Calculated properties

PBEsol predicts that ordered CuIn0.5Al0.5O2 (P-3m1) has a conventional cell volume of 94.09 Å³ and a number of atoms in the cell of 8.

r2SCAN gives NbRh2Al3 (P4/mmm) a cell volume of 86.13 Å³ and a number of atoms in the cell of 6.

PBEsol predicts that ordered Hf0.5Zr0.25Ti0.25Si (Pmm2) has a unit cell volume (8 atoms) of 133.1 Å³.

r2SCAN predicts that γ-Ge3N4 (Fd-3m) has a unit-cell volume (Z = 8) of 561.7 Å³ and a volume per atom of 10.03 Å³.

r2SCAN gives ScBO3 (Cmcm) a conventional cell volume (20 atoms) of 208.6 Å³ and a volume per atom of 10.43 Å³.

PBEsol predicts that TiCuSi (P63/mmc) has a cell volume V of 80.06 Å³ and a number of atoms in the cell of 6.

PBEsol predicts that RbSc2F7 (Cmmm) has a conventional cell volume (Z = 2) of 284.7 Å³.

vdW-DF-cx gives Sc2InAl (P4/mmm) a conventional cell volume of 82.32 Å³ and a number of formula units Z of 1.